Simulation summary

[r²SCAN] Ca2IrPd3Sn4 (P-4m2): shear modulus of elasticity = 24.1 GPa, elastic modulus (E) = 66.5 GPa, Poisson's ratio ν = 0.38, density = 8.10 g cm⁻³, hydrostatic bulk modulus = 85.9 GPa, universal elastic anisotropy index = 0.37
[r2SCAN+rVV10] C3H10N9NaO5 (Pc): shear modulus of elasticity = 11.2 GPa, elastic modulus (E) = 29.5 GPa, Poisson's ratio ν = 0.32, density = 1.79 g cm⁻³, hydrostatic bulk modulus = 22.9 GPa, universal elastic anisotropy index = 2.7
[r2SCAN+rVV10] Hg2CdSe3 (Cc): shear modulus of elasticity = 13.1 GPa, elastic modulus (E) = 36.3 GPa, Poisson's ratio ν = 0.39, density = 7.21 g cm⁻³, hydrostatic bulk modulus = 53.5 GPa, universal elastic anisotropy index = 1.5
[GGA-PBEsol] V4N5 (P63/mmc): shear modulus of elasticity = 232 GPa, elastic modulus (E) = 568 GPa
[r²SCAN] Hf2FeZn (P4/mmm): shear modulus of elasticity = 60.4 GPa, elastic modulus (E) = 156 GPa, Poisson's ratio ν = 0.30, density = 11.8 g cm⁻³, hydrostatic bulk modulus = 128 GPa, universal elastic anisotropy index = 0.05
[r²SCAN] Ti5Si3N (P63/mcm): shear modulus of elasticity = 130 GPa, elastic modulus (E) = 312 GPa
[r²SCAN] Ta5Ru6Cu (Immm): shear modulus of elasticity = 85.1 GPa, elastic modulus (E) = 231 GPa, Poisson's ratio ν = 0.36, density = 14.3 g cm⁻³, hydrostatic bulk modulus = 266 GPa, universal elastic anisotropy index = 0.64
[r2SCAN+rVV10] Tl2PdF6 (Fm-3m): shear modulus of elasticity = 8 GPa, elastic modulus (E) = 23 GPa